First-principles data

crystal  symmetry  system  theory  remark  result
hexagonal RuZr6Te2  P-62m, no. 189  -  DFT (r2SCAN)  -  superconducting gap Δ 0.31 meV; superconducting gap spread 90 %; superconducting London penetration depth 71 nm; coherence length 170 nm; γ (with electron-phonon mass enhancement) 22 mJ/(K² mol of formula units); total density of states at EF (spin up + spin down) 0.65 per eV per atom
rhombohedral Zn2Ni15Sr2  R-3m, no. 166  -  DFT (r2SCAN)  -  N(EF) 1.00 per eV per atom
tetragonal Zn2PdMg3  P4/mmm, no. 123  -  DFT (r2SCAN)  -  real dielectric function ε1(633 nm) -28; ε″(633 nm) 13
AgCuO2  C2/m  F on O's site, in equilibrium with the phases into which the crystal would decompose  r2SCAN with HSE06 band edges  -  ΔHf (EF = E_VBM + Eg/2) 0.81 eV
orthorhombic Au3Zr  Pmmn, no. 59  H interstitial  DFT (r2SCAN)  -  binding energy of a single interstitial H atom -0.64 eV; volume occupied by a single inserted H atom 3.7 Å3; net spin moment change of the simulation cell after inserting one hydrogen atom 0.00 μB
triclinic Cr6O11  P-1, no. 2  -  r2SCAN+U  -  maximum atomic magnetic moment μ_max 2.17 μB; saturation magnetisation μ_0M_s 1.00 T; absolute DOS spin polarization at EF 100 %; ferromagnetic stabilization energy relative to the lowest competing magnetic order 21 meV per magnetic atom
orthorhombic InBiSr2S5  Cmc21, no. 36  -  DFT (r2SCAN)  -  calculated E_gap 1.90 eV
rhombohedral TiZr3S8  R-3m, no. 166  free carriers (electrons)  HSE06+SOC  -  peak thermoelectric power factor per relaxation time at room temperature for a thermopower magnitude of 100 μV/K or more 11 ×10¹⁰ W/(m K² s)
monoclinic Ru7Cr3  C2/m, no. 12  -  DFT (r2SCAN)  -  mean atomic volume 13.0 A^3/atom
NaTmS2  R-3m  -  DFT (r2SCAN)  -  root-mean-square displacement of sodium along the c axis at 298 K 0.118 Å; Na RMS displacement ⊥ c at 298 K 0.131 Å; root-mean-square displacement of thulium along the c axis at 298 K 0.094 Å; Tm RMS displacement ⊥ c at 298 K 0.077 Å; root-mean-square displacement of sulfur along the c axis at 298 K 0.090 Å; S RMS displacement ⊥ c at 298 K 0.085 Å
trigonal ZrInS2  P-3m1, no. 164  -  DFT (r2SCAN)  -  principal EFG component Vzz at the In site 9.39 ×10²¹ V/m²; In quadrupolar asymmetry parameter ηQ 0.00; absolute value of eQV_zz/h at the indium nucleus 175 MHz; highest nuclear quadrupole resonance frequency of indium 29.2 MHz; principal EFG component Vzz at the Zr site -2.00 ×10²¹ V/m²; Zr quadrupolar asymmetry parameter ηQ 0.00
orthorhombic IrRu3O8  Immm, no. 71  dilute Co impurity  DFT (r2SCAN)  it replaces Ru  solution enthalpy at the solid solubility limit 0.44 eV; volume change ΔV -5.7 Å³ per solute atom
R32 Ni3Se2(11-20) on P4/nmm LiOH(001)  -  -  r2SCAN+rVV10 with HSE06 band edges  this method failed a lab check: a barrier's change between two metals on one substrate  Schottky barrier height for electrons 1.98 eV; Schottky barrier height for holes 4.20 eV
monoclinic C12H22Br2  C2/c, no. 15  -  r2SCAN+rVV10  -  principal EFG component Vzz at the Br site 71.2 ×10²¹ V/m²; Br quadrupolar asymmetry parameter ηQ 0.04; absolute value of eQV_zz/h at the bromine nucleus 531 MHz; highest nuclear quadrupole resonance frequency of bromine 266 MHz
RuNbSb half-Heusler  -  H interstitial  hybrid DFT (HSE06)  -  charge-state transition level (+/0) referenced to the VBM 1.02 eV; charge-state transition level (+/0) under the CBM 0.00 eV
orthorhombic NbBiO4  Pnna, no. 52  (010) facet, terminated by a half-occupied layer of Bi over O, from the bulk band edges  DFT (r2SCAN)  -  CBM depth below vacuum 1.87 eV